First-principles data

Calculations on non-crystalline Si-Li-Ca-O (cation ratio Si:Li:Ca = 74:20:6) with r2SCAN+rVV10 (remark: a learned potential made the glass) yield a vibrational entropy at 300 K of 1.80 k_B per atom and a zero-point energy of 98.3 meV per atom.
Calculations on non-crystalline B-Si-Ca-O (cation ratio B:Si:Ca = 56:23:21) with r2SCAN+rVV10 (remark: a learned potential made the glass; the cells have voids) yield a vibrational entropy at 300 K of 1.76 k_B per atom and a zero-point energy of 111 meV per atom.
Calculations on Na<sub>2</sub>LiNiH<sub>6</sub> (space group Fm-3m) (under 6 GPa) with PBEsol+DMFT yield an electronic heat capacity coefficient of 6.09 mJ/(mol K²).
Calculations on Pd<sub>2</sub>NiGe<sub>4</sub> (space group C2/m) with PBEsol+DMFT yield an electronic heat capacity coefficient of 6.811 mJ/(mol K²).
With r²SCAN, we obtain for WNi<sub>2</sub>Pd<sub>5</sub> (space group Pbam) an E_above_hull of 75 meV per atom, an atomisation energy per atom of 4.74 eV per atom, an electronic density of states at the Fermi level N(E<sub>F</sub>) of 0.57 per eV per atom, an unrenormalized Sommerfeld coefficient γ<sub>0</sub> of 10.72 mJ/(mol K²), a density ρ of 12.46 g/cm³ and a formation enthalpy with spin-orbit coupling of -0.012 eV per atom.
With PBEsol, we obtain for tetrarooseveltite (BiAsO<sub>4</sub>) a lowest q = 0 optical phonon frequency ν<sub>opt</sub> (minus sign if imaginary) of 81.28 cm⁻¹, a direction-averaged CLTE at 300 K of 9.062 ×10⁻⁶ K⁻¹, a heat-capacity-weighted average of the mode Grüneisen parameters at 300 K of 1.491, a heat capacity C<sub>p</sub> at 300 K of 116.64 J/(mol K) and a 298.15 K entropy of 132.30 J/(mol K). Experiment gives BiAsO4 (phase not stated) a heat capacity of 121.12 J/(mol K) (298.15 K) and a standard entropy of 168.07 J/(mol K) (298.15 K).
Calculations on h-ZrRuP (space group P-62m) with r²SCAN yield a mean atomic volume V<sub>at</sub> (T = 300 K) of 15.36 Å3/atom, a density ρ at T = 300 K of 8.04 g/cm³, a static bulk modulus of 221 GPa, a bulk modulus of elasticity at 0 K of 218 GPa, a bulk modulus of elasticity at 300 K of 214 GPa and an isobaric heat capacity at 300 K of 70.2 J/(mol K).
With r2SCAN+rVV10, we obtain for BaTe<sub>2</sub> (space group I4/mcm) a S<sub>vib</sub>(50 K) of 33.3 J/(mol K), a S<sub>vib</sub>(100 K) of 72.6 J/(mol K), a S<sub>vib</sub>(200 K) of 120.6 J/(mol K), a S<sub>vib</sub>(298 K) of 149.7 J/(mol K), a S<sub>vib</sub>(600 K) of 201.6 J/(mol K) and a S<sub>vib</sub>(1000 K) of 239.7 J/(mol K).